CaPd4GaSn2 in R-3m was studied in r2SCAN meta-GGA, where its field gradient Vzz (Ca) equals -0.42 ×10²¹ V/m², its field gradient's asymmetry (Ca) equals 0.00, its quadrupole coupling size (Ca) equals 0.411 MHz, its highest NQR line (Ca) equals 0.088 MHz, its field gradient Vzz (Ga) equals -2.72 ×10²¹ V/m² and its field gradient's asymmetry (Ga) equals 0.00.

Within r2SCAN meta-GGA, tetragonal NbV2Al4 in I4/mmm, No. 139 is found to have a field gradient Vzz (Nb) of 3.79 ×10²¹ V/m², a field gradient's asymmetry (Nb) of 0.00, a quadrupole coupling size (Nb) of 29.3 MHz, a highest NQR line (Nb) of 4.88 MHz, a field gradient Vzz (V) of -5.07 ×10²¹ V/m² and a field gradient's asymmetry (V) of 0.00.